Simulation summary

Crystal & Space group & Theory & Result \\
\hline
monoclinic Hf$_2$Ta$_2$S$_3$Se$_5$ & No. 6 & r²SCAN+D3(BJ) & unit cell volume (12 atoms) 269.2 Å³ \\
trigonal MgCdI$_4$ & No. 164 & r²SCAN+rVV10 & unit cell volume 210.7 Å³; number of formula units Z 1 \\
C8H8I2 & P21/c & r²SCAN+rVV10 & cell volume V (36 atoms) 453.2 Å³ \\
monoclinic BiAlTe$_3$ & No. 11 & r²SCAN & conventional cell volume 381.5 Å³; number of atoms in the cell 10 \\
rhombohedral Co$_2$Hf$_2$NbN$_5$ & No. 166 & r²SCAN & conventional cell volume (hexagonal axes, Z = 3) 341.1 Å³; volume per atom 11.37 Å³ \\
Ca2CuO2Cl2 & I4/mmm & PET-OMAD-S (machine-learned potential) & volume of the conventional unit cell 218.6 Å³; number of atoms in the cell 14 \\
tetragonal Pt$_5$CdSi & No. 123 & HISS+SOC & volume of the unit cell (Z = 1) 109.1 Å³ \\
rhombohedral CdInPSe & No. 160 & GGA-PBEsol & volume of the unit cell (hexagonal axes, 12 atoms) 320.5 Å³ \\
orthorhombic strontium molybdenum trioxide & - & MS1 & unit cell volume 253.9 Å³; number of atoms in the cell 20 \\
monoclinic Mg$_3$Zn$_5$S$_8$ & No. 6 & GGA-PBEsol & cell volume 344.1 Å³; number of formula units Z 1 \\
orthorhombic niobium disilicide & No. 63 & r²SCAN & conventional cell volume (Z = 4) 180.2 Å³ \\
monoclinic YCuSe$_2$ & No. 12 & GGA-PBEsol & volume of the unit cell 354.3 Å³; number of atoms in the cell 16; volume per atom 22.14 Å³ \\
rhombohedral K$_4$HgAsP & No. 160 & GGA-PBEsol & volume of the unit cell (hexagonal axes) 757.9 Å³; number of atoms in the cell 21 \\
MnRu & Pm-3m & r²SCAN & volume of the unit cell 26.84 Å³; number of atoms in the cell 2 \\
Zr2Ti & I4/mmm & OFR2 & unit cell volume (Z = 2) 123.6 Å³ \\
hexagonal YCo$_3$B$_2$ & No. 191 & PET-OMat-S (machine-learned potential) & unit-cell volume 65.22 Å³; number of formula units Z 1 \\